Calculated properties

According to r2SCAN+rVV10 and r2SCAN, MgHgSe2 (space group Pmn21) (remark: signs depend on the cell's orientation) has a piezoelectric charge coefficient d15 of -18.6 pC/N, a piezoelectric charge coefficient d24 of -19.2 pC/N, a piezoelectric charge coefficient d31 of -6.8 pC/N, a piezoelectric charge coefficient d32 of -2.9 pC/N and a piezoelectric charge coefficient d33 of 8.7 pC/N.
At the r2SCAN+U and HSE06 level, rhombohedral SnCr2SrO6 (space group R3, rhombohedral) (remark: signs depend on the cell's orientation) shows a piezoelectric charge coefficient d11 of -3.2 pC/N, a piezoelectric charge coefficient d14 of 0.2 pC/N, a piezoelectric charge coefficient d15 of 2.3 pC/N, a piezoelectric charge coefficient d22 of -0.8 pC/N, a piezoelectric charge coefficient d31 of -1.1 pC/N and a piezoelectric charge coefficient d33 of 7.2 pC/N.
At the DFT (r2SCAN) level, tetragonal ordered Mg0.5Zn0.5O (space group I-42d, tetragonal) (remark: signs depend on the cell's orientation) shows a piezoelectric charge coefficient d14 of 10.4 pC/N and a piezoelectric charge coefficient d36 of 10.2 pC/N.
According to r2SCAN+rVV10 and r2SCAN, orthorhombic selenious anhydride (space group P212121, orthorhombic) (remark: signs depend on the cell's orientation) has a piezoelectric charge coefficient d14 of 4.2 pC/N, a piezoelectric charge coefficient d25 of 28.7 pC/N and a piezoelectric charge coefficient d36 of 51.6 pC/N.